Within r²SCAN shifted to the HSE06 gap, monoclinic Na2MoO2F4 (space group P21/c) is found to have a long-wavelength index of refraction of 1.62, a high-frequency dielectric constant of 2.63, a refractive index n (λ = 589 nm) of 1.65, a long-wavelength Δn of 0.183, an optical anisotropy Δn (589 nm) of 0.200 and an Abbe number of 35.
rhombohedral Y2SiCl2 (space group R-3m) was studied in r²SCAN+rVV10 shifted to the HSE06 gap, where its long-wavelength index of refraction equals 3.64, its high-frequency dielectric constant equals 13.2, its long-wavelength Δn equals 1.402, its optical anisotropy Δn (589 nm) equals 1.830 and its E_onset (direct absorption, α = 1/μm) equals 0.86 eV.
Within r²SCAN+rVV10 shifted to the HSE06 gap, monoclinic Rb3KCu2Sb2 (space group Pm) is found to have a long-wavelength index of refraction of 2.50, a high-frequency dielectric constant of 6.25, a refractive index n (λ = 589 nm) of 3.00, a long-wavelength Δn of 0.314, an optical anisotropy Δn (589 nm) of 0.535 and an E_onset (direct absorption, α = 1/μm) of 2.26 eV.
tetragonal LiScCr2O8 (space group I-4m2) was studied in r²SCAN shifted to the HSE06 gap, where its long-wavelength index of refraction equals 2.25, its high-frequency dielectric constant equals 5.08, its refractive index n (λ = 589 nm) equals 2.37, its long-wavelength Δn equals 0.134, its optical anisotropy Δn (589 nm) equals 0.140 and its Abbe number equals 14.